Computed values

Compound; Space group; Functional; Volume [Å3/atom]
KBCl4; P21/m; r2SCAN+rVV10; 26.4
triclinic Na2LiNiCl6; P1, #1; r2SCAN+U; 21.5
trigonal Pb3Zr2TiO9; P3m1, #156; r2SCAN; 13.9
monoclinic Ni2PtB3; C2/m, #12; r2SCAN+rVV10; 9.6